1. intermetallic Ca7Pd4Sn13 in P4/m: DFT (r2SCAN) nearest neighbours (Pd–Sn) 2.64 Å, nearest neighbours (Sn–Sn) 2.83 Å, nearest neighbours (Ca–Sn) 3.21 Å
2. scandium rhodium silicide Sc5Rh4Si6 in Immm: DFT (r2SCAN) nearest neighbours (Rh–Si) 2.35 Å, nearest neighbours (Si–Si) 2.35 Å, nearest neighbours (Sc–Si) 2.70 Å
3. Er5Pd2In4 in Pbam: DFT (r2SCAN) nearest neighbours (Er–Pd) 2.80 Å, nearest neighbours (Pd–In) 2.92 Å, nearest neighbours (Er–In) 3.18 Å
4. PbReO4I in Pmn21: DFT (r2SCAN) nearest neighbours (Re–O) 1.71 Å, nearest neighbours (Pb–O) 2.51 Å, nearest neighbours (Pb–I) 3.16 Å
5. Zr3Se in P42/n: DFT (r2SCAN) nearest neighbours (Zr–Se) 2.74 Å
6. intermetallic Y2CuSn6 in Cmmm: DFT (r2SCAN) nearest neighbours (Cu–Sn) 2.72 Å, nearest neighbours (Sn–Sn) 2.95 Å, nearest neighbours (Y–Sn) 3.21 Å
7. rubidium calcium arsenide RbCaAs in P4/nmm: r2SCAN+rVV10 nearest neighbours (Ca–As) 2.95 Å, nearest neighbours (Rb–As) 3.47 Å
8. K2Sb(CO3)(PO4) in P21/m: DFT (r2SCAN) nearest neighbours (C–O) 1.23 Å, nearest neighbours (P–O) 1.50 Å, nearest neighbours (Sb–O) 2.06 Å, nearest neighbours (K–O) 2.63 Å
9. intermetallic Hf12In3Bi in P4/mmm: DFT (r2SCAN) nearest neighbours (Hf–In) 3.10 Å, nearest neighbours (Hf–Hf) 3.11 Å, nearest neighbours (Hf–Bi) 3.12 Å
10. Y3SbSe2 in P-3m1: r2SCAN+rVV10 nearest neighbours (Y–Se) 2.90 Å, nearest neighbours (Y–Sb) 3.02 Å
11. Ir2ZrGa in I4/mmm: DFT (r2SCAN) nearest neighbours (Ir–Ga) 2.76 Å, nearest neighbours (Ir–Zr) 2.76 Å
12. C7H7NO4S in P21/c: r2SCAN+rVV10 nearest neighbours (C–H) 1.08 Å, nearest neighbours (O–N) 1.22 Å, nearest neighbours (C–C) 1.39 Å, nearest neighbours (O–S) 1.45 Å